RbTiO(PO4) (Pna21)
functional: optB88-vdW
E_form: -2.82 eV per atom

MnNi4Al2Ge (R-3m)
functional: r2SCAN
E_form: -0.43 eV per atom